compound & space group & functional & result \\
\hline
SiI2 & R-3m & r2SCAN+D4, averaged at 300 K & average hole effective mass 1.07 m_e \\
cubic Hg$_2$NI & #227 & r2SCAN+rVV10, averaged at 300 K & average hole effective mass 2.47 m_e \\
orthorhombic NaCaBi & #62 & a calculation of effective masses (r2SCAN on HSE06+D3's structure, without spin-orbit coupling) & average hole effective mass 0.43 m_e; electron density-of-states effective mass 0.16 m_e; smallest principal value of the conduction-band effective mass tensor 0.13 m_e; heaviest principal electron mass 0.22 m_e; vertical energy gap from the conduction band edge to the next band up 0.25 eV; density of states effective mass of holes m$_{dh}$ 0.61 m_e \\
tetragonal Mg$_4$ZnO$_5$ & #139 & r2SCAN, averaged at 300 K & average hole effective mass 0.87 m_e \\
rhombohedral ZnZr(BO$_3$)$_2$ & #148 & r2SCAN, averaged at 300 K & average hole effective mass 1.39 m_e \\
cubic Ag$_4$I$_3$Br & #221 & r2SCAN+rVV10, averaged at 300 K & average hole effective mass 0.49 m_e \\
tetragonal double perovskite Sr$_2$GaSbO$_6$ & - & r2SCAN, averaged at 300 K & average hole effective mass 1.74 m_e \\
triclinic NiSe$_6$I$_2$ & #2 & r2SCAN+rVV10, averaged at 300 K & average hole effective mass 1.70 m_e \\
hexagonal Zr$_2$N$_2$Se & #194 & r2SCAN, averaged at 300 K & average hole effective mass 0.49 m_e \\
trigonal Rb$_4$V$_2$O$_7$ & #164 & r2SCAN, averaged at 300 K & average hole effective mass 3.75 m_e \\
orthorhombic scandium oxyiodide & #59 & r2SCAN, averaged at 300 K & average hole effective mass 0.91 m_e \\
orthorhombic PbTi$_2$O$_5$ & #59 & r2SCAN, averaged at 300 K & average hole effective mass 1.81 m_e \\
MgZnGe2As4 & I-4 & r2SCAN+rVV10, averaged at 300 K & average hole effective mass 0.35 m_e \\
2H-cadmium iodide & #164 & r2SCAN+D4, averaged at 300 K & average hole effective mass 0.96 m_e \\
rhombohedral TlSr$_2$SbO$_6$ & #148 & r2SCAN, averaged at 300 K & average hole effective mass 2.37 m_e \\
glaserite-type Tl2MoO4 & P-3m1 & r2SCAN, averaged at 300 K & average hole effective mass 2.13 m_e \\